DFT results

formula	space group	system	theory	result
gallium vanadate (GaVO₄)	Cmcm, No. 63	temperature: 300	Boltzmann equation in r2SCAN+U	isotropically averaged lattice contribution to the thermal conductivity at 300 K (DFT+U, r2SCAN functional) 12.7 W m⁻¹ K⁻¹; κ_lat along the lowest-conductivity axis (T = 300 K, BTE, r²SCAN+U) 11.04 W m⁻¹ K⁻¹; r2SCAN+U Boltzmann-transport phonon thermal conductivity anisotropy factor (highest/lowest direction) at T = 300 K 1.37; mean fractional linewidth ⟨Γ/ω⟩ at T = 300 K from the r2SCAN+U phonon Boltzmann equation 1.64 %; proportion of κ_lat due to intermode phonon tunnelling at 300 K (Boltzmann transport, r²SCAN+U) 2.75 %
CuMg₅Sn₁₁TaO₃₀	Cm, No. 8	(010) slab	r²SCAN	work function φ 4.21 eV